Ag₂AuF₆ (space group P2₁/c, no. 14) | DFT-r2SCAN | V/N: 15 Å³ per atom
AsBa₄BiO₈ (space group Cmmm, no. 65), uniaxial [100] strain of +0.75% | DFT-PBEsol | softest optical mode frequency at q = 0 (negative if unstable): -55.98 cm⁻¹
Ti6RuZn5 (space group Cmmm) | DFT-r2SCAN | stiffness coefficient c11: 257 GPa | stiffness coefficient c12: 40.8 GPa | stiffness coefficient c13: 115 GPa | stiffness coefficient c22: 263 GPa | stiffness coefficient c23: 120 GPa | stiffness coefficient c33: 181 GPa
Tc3Mn4Ga2 (space group P-1) | DFT-r2SCAN | largest atomic magnetic moment: 3.48 μB | saturation magnetisation μ_0M_s: 0.00 T | spin polarization ratio at the Fermi energy (absolute value): 0.00 % | energy gain of the FM state over the most stable alternative spin configuration: -209 meV per magnetic atom
BSTa (space group P-3m1, no. 164) | r2SCAN+rVV10 | position of the reflectivity dip: 500 nm | reflectance at the dip: 35 %
Ag₃Pd₄Te (space group I4/mmm, no. 139) | DFT-r2SCAN | volume-specific absorption cross-section σ_abs/V of a small sphere in H₂O (400–700 nm): 21 μm²/μm³ | volume-specific absorption cross-section σ_abs/V of a small sphere in H₂O (700–1350 nm): 5.1 μm²/μm³
K2La2IrO7 (space group R-3c) | DFT-r2SCAN | energy above hull (E_hull): 0.0 meV atom⁻¹ | cohesive energy of the solid: 5.39 eV per atom | crystal density: 6.03 g/cm³ | ΔHf (incl. SOC): -2.348 eV per atom
CeH₄Ir (space group C2/c, no. 15) | DFT-HSE06 | calculated minimum vertical gap between the valence and conduction bands: 2.23 eV
Ge₆Nb₂Ti (space group C222, no. 21) | DFT-r2SCAN | E_form: -0.4 eV per atom
AlAu₃Sr₄ (space group Pmm2, no. 25) | DFT-r2SCAN | 5d orbital population per Au atom (occupied states): 9.8 | occupied Au 5d band centre relative to EF: -4.79 eV | 3p orbital population per Al atom (occupied states): 3.0 | occupied Al 3p band centre relative to EF: -1.64 eV
molybdenum triiodide (MoI₃) (space group P6₃/mcm, no. 193), temperature: 300, mass of: I, mass: 79.9 | Boltzmann equation in r2SCAN+U+rVV10, with I's mass set to 79.9 (remark: without scattering by spins) | κ_lat,b(300 K) from r²SCAN+U BTE calculations with the mass of one atomic species changed: 0.58 W/m·K | c-axis lattice thermal conductivity at 300 K from the Boltzmann transport equation in r2SCAN+U with the atomic mass of one element modified: 7.52 W/m·K
InLa₂Zn₆ (space group P-3m1, no. 164) | DFT-r2SCAN | Bader volume averaged over La sites: 23.6 Å³ | Bader volume averaged over Zn sites: 18.5 Å³ | Bader volume averaged over In sites: 25.5 Å³
orthorhombic silicon phosphide, T = 600 K | r2SCAN+rVV10 | median mean free path of heat carriers: 92 nm | median phonon group velocity (heat-carrying modes): 3.6 km/s | median heat-carrier lifetime: 18 ps
Br₆KLuRb₂ (space group Fm-3m, no. 225) | r2SCAN+rVV10 | energy above hull (E_hull): 58 meV atom⁻¹ | cohesive energy of the solid: 3.61 eV per atom | crystal density: 3.79 g/cm³
Nb₄SnTa₃ (space group P4/mmm, no. 123) | DFT-r2SCAN | position of the reflectivity dip: 460 nm | reflectance at the dip: 46 %
CuAlSnS4 (space group Imma) | DFT-r2SCAN | Fröhlich coupling constant α for electrons: 0.717 | conduction-band polaron binding energy: 29 meV | polaronic electron mass: 0.85 m_0 | average energy of the polar longitudinal-optic modes: 40 meV
strontium yttrium oxide (SrY₂O₄) (space group Fd-3m, no. 227), zirconium substitutional on yttrium, in the growth environment that most promotes this defect | r2SCAN with HSE06 band edges (remark: further charges may be stable) | formation energy at the VBM for charge state +1: -3.93 eV | formation energy at the VBM for charge state 0: 0.81 eV
Au₂SbSn (space group Pmmm, no. 47) | DFT-r2SCAN | Bader volume averaged over Au sites: 24.7 Å³ | Bader volume averaged over Sn sites: 20.6 Å³ | Bader volume averaged over Sb sites: 22.5 Å³
Fe₂Ni₉Ta (space group P4/mmm, no. 123) | DFT-r2SCAN | N(EF) with SOC: 0.49 per eV per atom | spin-orbit-corrected cohesive energy E_coh: 4.99 eV per atom
GaNi₆Ta (space group P-6m2, no. 187) | r2SCAN+rVV10 | E_form: -0.3 eV per atom
AuLa₅S₄ (space group C2/m, no. 12) | r2SCAN+rVV10 | stiffness coefficient c46: -11.3 GPa
Fe₃SiTi₂ (space group P6₃/mmc, no. 194) | DFT-r2SCAN | 3d orbital population per Ti atom (occupied states): 2.9 | occupied Ti 3d band centre relative to EF: -2.01 eV | 3d orbital population per Fe atom (occupied states): 6.8 | occupied Fe 3d band centre relative to EF: -2.63 eV | 3p orbital population per Si atom (occupied states): 3.3 | occupied Si 3p band centre relative to EF: -4.08 eV
S₂SnTi (space group R-3m, no. 166) | DFT-r2SCAN | CIE 1976 lightness: 78 | CIELAB a* (+ red, − green): -3 | b*: 9 | CIELAB chroma: 9
NiO₆Y₂Zn (space group C2/m, no. 12) | DFT-HSE06 | calculated energy band gap: 2.4 eV
SnO₂ (101) (rutile structure)–Sb (0001) interface | r2SCAN+rVV10 (remark: this method failed a lab check: a work of adhesion's change between two substrates) | work of separation: 0.640 J/m2 | work of adhesion (capped at twice the metal surface energy): 0.601 J/m2 | contact angle θ: 0 °
Hf₂Mn₃Ni (space group R-3m, no. 166) | DFT-r2SCAN | Vzz at the Hf nucleus: -8.50 ×10²¹ V/m² | EFG asymmetry parameter η at the Hf site: 0.00 | Hf quadrupolar coupling constant CQ (absolute value): 693 MHz | frequency of the uppermost Hf NQR line: 149 MHz | Vzz at the Mn nucleus: -3.11 ×10²¹ V/m² | EFG asymmetry parameter η at the Mn site: 0.02
Bi₂GeNiO₆ (space group R3, no. 146) | r2SCAN+U | abs(m_spin) on Ni (SOC): 1.69 μB
CaIrLaZn (space group Amm2, no. 38) | DFT-r2SCAN | stiffness coefficient c11: 109 GPa | stiffness coefficient c12: 50.2 GPa | stiffness coefficient c13: 46.3 GPa | stiffness coefficient c22: 93.6 GPa | stiffness coefficient c23: 37.7 GPa | stiffness coefficient c33: 79.9 GPa
R-3m Al₄C₃ (0001) on an I4/mmm RbAgO (100) substrate | r2SCAN+rVV10 | work of separation: 0.57 J/m2 | shortest nearest-neighbor distance across the interface: 1.84 angstrom | interfacial dipole energy: 2.22 eV
H₂HfTe (space group Pmn2₁, no. 31) | DFT-HSE06 | softest optical mode frequency at q = 0 (negative if unstable): 59.57 cm⁻¹
F₆MgPdZn (space group P-31c, no. 163) | DFT-r2SCAN | energy above hull (E_hull): 30 meV atom⁻¹ | cohesive energy of the solid: 3.98 eV per atom | crystal density: 4.77 g/cm³
Mo₂NbV₅ (space group I4/mmm, no. 139) | DFT-r2SCAN | bare intraband plasma frequency ħω_p: 6.89 eV | lowest volume plasmon energy Ep: 10.90 eV | plasmonic figure of merit −ε′/ε″ at 633 nm: 0.04 | solar absorptance at zero transmittance: 34 % | fraction of daylight transmitted by a 10-nm-thick film: 17 % | hyperbolic window width: 0.00 eV